{"compound": "CsZnSb2", "space_group": "P21/c", "method": "DFT-HSE06", "calculated band gap [eV]": 0.85}